Simulation summary

Q: What does r2SCAN+rVV10 give for monoclinic UMgI6 (#15)?
A: The volume magnetization μ_0M is 0.072 T.

Task: estimate the BEEF-vdW result for In3AlAs2Sb2 (P-4m2) (+1.2% uniaxial strain along [100]).
Answer: V/N 31.9 Å^3/atom